| crystal | space group | functional | computed onset above band gap [eV] | onset of direct absorption at 10 per μm [eV] | direct absorption at 589 nm [per μm] | efficiency of an ideal solar cell 0.5 μm thick by direct absorption [%] |
|---|---|---|---|---|---|---|
| Ba2TeS | P4/mmm | r²SCAN+rVV10 shifted to the HSE06 gap | 0.26 | 3.00 | 0.00 | 9.3 |